Compound & Symmetry & Method & Formation energy from the elements [eV per atom] \\
\hline
Ba2Al6BiSb & Amm2 & HSE06 & -0.28 \\
Ba$_2$TlNbO$_6$ & I4/m, no. 87 & MACE-MPA-0 (machine-learned potential) & -2.46 \\